tetragonal CoCuSn4 (P4/mmm); GGA-PBEsol; unit cell volume (6 atoms): 121.5 Å³
hexagonal Sn2SiTe6 (P6_3/mcm); r²SCAN+rVV10; unit cell volume (18 atoms): 622.6 Å³
hexagonal ordered GaTe0.5Se0.5 (P-6m2); r²SCAN+D3(BJ); unit cell volume (8 atoms): 219.1 Å³; volume per atom: 27.38 Å³
GeC (R-3m); GFN1-xTB (tight binding); unit cell volume (hexagonal axes, 12 atoms): 155.1 Å³; volume per atom: 12.92 Å³
monoclinic AlICl6 (P2_1); r²SCAN+rVV10; unit cell volume: 454.1 Å³; number of atoms in the cell: 16
rhombohedral Sr2RhGa (R3m); optB86b-vdW; unit cell volume (hexagonal axes, Z = 3): 383.3 Å³; volume per atom: 31.94 Å³
rhombohedral Rb2Pb2AsP (R3m); r²SCAN; unit cell volume (hexagonal axes): 623.0 Å³; number of formula units Z: 3
In4As3Sb (P3m1); PBEsol+D3(BJ); unit cell volume: 230.8 Å³; number of formula units Z: 1
C15 CaPt2 (Fd-3m); r²SCAN+rVV10; unit cell volume (24 atoms): 445.6 Å³
tetragonal Rb2Sc2F4Br3Cl (I4mm); GGA-PBEsol; unit cell volume: 581.8 Å³; number of formula units Z: 2
tetragonal AcBiO2Se (I4mm); r²SCAN; unit cell volume: 207.1 Å³; number of atoms in the cell: 10
Cu2AlGaO4 (P-3m1); MACE-MPA-0 (machine-learned potential); unit cell volume (8 atoms): 86.90 Å³; volume per atom: 10.86 Å³
triclinic ordered MgAu2Se1.5S2.5 (P1); r²SCAN; unit cell volume: 287.7 Å³; number of atoms in the cell: 14
monoclinic LuTaO4 (P2/c); r²SCAN+D3(BJ); unit cell volume: 141.1 Å³; number of atoms in the cell: 12; volume per atom: 11.76 Å³
beta-BiI (C2/m); r²SCAN+rVV10; unit cell volume: 648.0 Å³; number of formula units Z: 8
monoclinic La2Pt4Ge3P (Pm); r²SCAN; unit cell volume: 190.7 Å³; number of formula units Z: 1
TaPd5 (Cmmm); GGA-PBEsol; unit cell volume (12 atoms): 178.3 Å³; volume per atom: 14.86 Å³
tetragonal TiMnGa2 (P4/mmm); r²SCAN; unit cell volume: 59.60 Å³; number of atoms in the cell: 4
monoclinic Nb10Mo (C2/m); GGA-PBEsol; unit cell volume (22 atoms): 380.0 Å³
Nb2Mo2O11 (P-1); r²SCAN+U; unit cell volume (15 atoms): 211.8 Å³; volume per atom: 14.12 Å³
orthorhombic NbNBr (Pmmn); r²SCAN+rVV10; unit cell volume (6 atoms): 115.7 Å³
tetragonal TlCuGa2Te4 (I-42m); GGA-PBEsol; unit cell volume (16 atoms): 510.3 Å³
orthorhombic SrCoGa4 (Pmma); GGA-PBEsol; unit cell volume (Z = 2): 214.9 Å³
monoclinic AgCuHgZnI6 (C2); r²SCAN+rVV10; unit cell volume (Z = 2): 690.4 Å³; volume per atom: 34.52 Å³